YScO3 [Pnma] was studied in r2SCAN meta-GGA, where its vibrational free energy (50 K) equals 63 meV/atom, its vibrational free energy (100 K) equals 62 meV/atom, its vibrational free energy (200 K) equals 53 meV/atom, its vibrational free energy (298 K) equals 37 meV/atom, its vibrational free energy (600 K) equals -48 meV/atom and its vibrational free energy (1000 K) equals -218 meV/atom.
SnP₂O₆F₂ [P3̄, #147] was studied in r2SCAN+rVV10, where its vibrational free energy (50 K) equals 93 meV/atom, its vibrational free energy (100 K) equals 91 meV/atom, its vibrational free energy (200 K) equals 83 meV/atom, its vibrational free energy (298 K) equals 69 meV/atom, its vibrational free energy (600 K) equals -7 meV/atom and its vibrational free energy (1000 K) equals -158 meV/atom.